When the Pd 3d5/2 core level of C15 CaPd2 (space group Fd-3m) is calculated with DFT-HSE06, the binding energy relative to the Fermi level is 333.54 eV.
We ran r²SCAN+D3(BJ) on Zr2Ti2TeSSe6 (space group Pm) (m/n superlattice, m = 1, n = 1) and found that its mass per unit volume is 5.169 g/cm^3, its average nearest-neighbor distance is 2.602 Å, its unit cell dimension a is 6.370 Å, its cell parameter along the b axis is 3.672 Å, its c lattice constant is 12.52 Å and its cell angle beta (conventional cell) is 90.09 deg.
We ran r²SCAN+rVV10 on TlI3 (thallium iodide) (space group Pnma) and found that its atomic volume is 39.4 Å³ per atom.
When intermetallic ZrFe4Au (space group F-43m) ((001) biaxial strain, ε = -0.5%) is calculated with EAM (force field), the E(ε) − E(0) is 0.634 meV per atom and the mean in-plane normal stress in the tension-positive convention is -1.516 GPa.
We ran vdW-DF2 on NS (space group P2_1/c) and found that its electron band mass is 1.41 m_0.
We ran r²SCAN+U+rVV10 on PbMoCl6 (lead molybdenum chloride) (space group C2/c) and found that its Bader partial charge averaged over Pb sites is 1.39 e, its Bader partial charge averaged over Mo sites is 1.99 e and its Bader partial charge averaged over Cl sites is -0.56 e.
We ran DFT-r2SCAN on AgB2S4O16 (space group P-1) and found that its hole effective mass at 12° from [01−1] is 5.0 m_0, its hole effective mass at 17° from the a axis is 18 m_0 and its hole effective mass at 10° from [1−1−1] is 35 m_0.
We ran DFT-r2SCAN on intermetallic Ru2Cu2Zn3Cd (space group Fmmm) ((001) biaxial strain, ε = +1%) (remark: without LO-TO splitting) and found that its ω_max(Γ) is 282 cm⁻¹.